DFT results

ZnAl₂SiN₄ (space group I4̄2m), temperature: 300, grain: 20
functional: Boltzmann equation in r2SCAN
mean κ_lat at T = 300 K obtained by solving the phonon Boltzmann equation with r2SCAN force constants: 70.69 W/(m K)
lattice thermal conductivity along the least conductive direction at 300 K (BTE, r2SCAN): 69.83 W/(m K)
lattice thermal conductivity anisotropy ratio κ_max/κ_min at 300 K (BTE, r2SCAN): 1.04
average phonon linewidth-to-frequency ratio at 300 K from the Boltzmann transport equation with r2SCAN: 0.41 %
ratio of coherence conductivity κc to total lattice thermal conductivity κL at 300 K (BTE with the r2SCAN functional): 0.24 %
average lattice thermal conductivity at 300 K for a grain size of 20 nm (r2SCAN): 11.3 W/(m K)

Tb₂NCl₂ (space group P3̄m1)
functional: Boltzmann equation in r2SCAN+D4
remark: without scattering by electrons; metallic, and in good metals electrons carry most of the heat; the lattice part leaves out scattering by electrons, so may be too high
mean κ_lat at T = 300 K obtained by solving the phonon Boltzmann equation with r2SCAN force constants: 12.18 W/(m K)